Simulation summary

cubic Pa₄Co₄InSn₃ [P-43m, no. 215]
functional: r2SCAN meta-GGA
cell volume: 254.9 Å³
number of formula units Z: 1

tetragonal KRhAsF [P4/mmm, no. 123]
functional: r2SCAN+rVV10
cell volume: 83.00 Å³
number of atoms in the cell: 4
volume per atom: 20.75 Å³

In5As2P3 [R3m]
functional: r2SCAN meta-GGA
cell volume (hexagonal axes, 30 atoms): 804.8 Å³

fluorite-type CoSi2 [Fm-3m]
functional: DFT (PBEsol)
cell volume (Z = 4): 149.9 Å³

monoclinic Ba₂Rh₂In [C2/c, no. 15]
functional: r2SCAN meta-GGA
cell volume: 538.6 Å³
number of formula units Z: 4

Co3Se4 [C2/m]
functional: r2SCAN+rVV10
cell volume: 232.0 Å³
number of atoms in the cell: 14
volume per atom: 16.57 Å³

trigonal CuAu₂NiIn [P3m1, no. 156]
functional: DFT (PBEsol)
cell volume (5 atoms): 84.99 Å³

orthorhombic RbLiPu₂S₄ [Cmcm, no. 63]
functional: r2SCAN meta-GGA
cell volume: 812.8 Å³
number of formula units Z: 4

PtXeF8 [P-1]
functional: r2SCAN+D4
cell volume (Z = 2): 304.6 Å³

CdHgZn3Se5 [Imm2]
functional: r2SCAN meta-GGA
cell volume: 503.6 Å³
number of formula units Z: 2

rhombohedral Y₂AsTe [R-3m, no. 166]
functional: DFT (PBEsol)
cell volume (hexagonal axes): 311.0 Å³
number of atoms in the cell: 12

monoclinic Mo₂Ru₃Co [Cm, no. 8]
functional: DFT (PBE)
cell volume: 167.0 Å³
number of atoms in the cell: 12

trigonal ScBN₂ [P-3m1, no. 164]
functional: rVV10
cell volume (8 atoms): 81.84 Å³
volume per atom: 10.23 Å³

InAlS2 [C2]
functional: DFT (PBEsol)
cell volume: 408.7 Å³
number of formula units Z: 4

orthorhombic SrLuCuS₃ [Cmcm, no. 63]
functional: PET-OMAD-S (machine-learned potential)
cell volume: 489.4 Å³
number of atoms in the cell: 24

Mg2Hf2Sc [I4/mmm]
functional: DFT (PBEsol)
cell volume (10 atoms): 215.9 Å³
volume per atom: 21.59 Å³

hexagonal Mo₂B₃ [P6₃/mmc, no. 194]
functional: r2SCAN meta-GGA
cell volume (10 atoms): 102.5 Å³
volume per atom: 10.25 Å³

tetragonal TaV₂B₂ [P4/mbm, no. 127]
functional: r2SCAN meta-GGA
cell volume (Z = 4): 214.6 Å³

cubic NbOsSb [F-43m, no. 216]
functional: r2SCAN meta-GGA
cell volume (12 atoms): 238.3 Å³

Ba2Pd3CuSb4 [P-4m2]
functional: r2SCAN meta-GGA
cell volume: 243.8 Å³
number of formula units Z: 1
volume per atom: 24.38 Å³

tetragonal Rb₄IrO₄ [I4/m, no. 87]
functional: HSE06 hybrid DFT
remark: not the ground state
cell volume (18 atoms): 389.6 Å³

tetragonal RuNiAgAl₂ [I4mm, no. 107]
functional: DFT (PBEsol)
cell volume (Z = 2): 134.3 Å³

orthorhombic NaLi₂TaO₄ [Pmn2₁, no. 31]
functional: r2SCAN meta-GGA
cell volume: 199.2 Å³
number of atoms in the cell: 16

kesterite Ag2ZnGeS4 [I-4]
functional: HSEsol
cell volume (Z = 2): 334.7 Å³

orthorhombic YScAl₂O₆ [Imm2, no. 44]
functional: DFT (PBEsol)
cell volume: 195.7 Å³
number of formula units Z: 2

HoInSe2 [R-3m]
functional: DFT (PBEsol)
cell volume (hexagonal axes): 320.1 Å³
number of formula units Z: 3

rhombohedral GaAl₄PAs₄ [R3m, no. 160]
functional: PET-OMAD-S (machine-learned potential)
cell volume (hexagonal axes, 30 atoms): 670.3 Å³

Ga3AlAs3N [R3m]
functional: PET-MAD-S 1.6 (machine-learned potential)
cell volume (hexagonal axes): 473.2 Å³
number of atoms in the cell: 24
volume per atom: 19.72 Å³

orthorhombic In₄GaP₄Bi [Imm2, no. 44]
functional: DFT (PBEsol)
cell volume: 528.1 Å³
number of atoms in the cell: 20

monoclinic Ni₃GeP₂ [Cc, no. 9]
functional: r2SCAN meta-GGA
cell volume: 303.6 Å³
number of atoms in the cell: 24

monoclinic BPN₂F₂ [Pc, no. 7]
functional: optB86b-vdW
cell volume (Z = 2): 130.8 Å³
volume per atom: 10.90 Å³

monoclinic Zn₂Si₂As₃Sb [C2, no. 5]
functional: SevenNet-0 (machine-learned potential)
cell volume: 378.1 Å³
number of formula units Z: 2
volume per atom: 23.63 Å³